r2SCAN+rVV10 gives C6H6N2O2S in P21/c a H–O nearest-neighbor distance of 1.03 Å, a C–H nearest-neighbor distance of 1.08 Å, a C–O nearest-neighbor distance of 1.22 Å, a C–N nearest-neighbor distance of 1.33 Å and a C–S nearest-neighbor distance of 1.75 Å.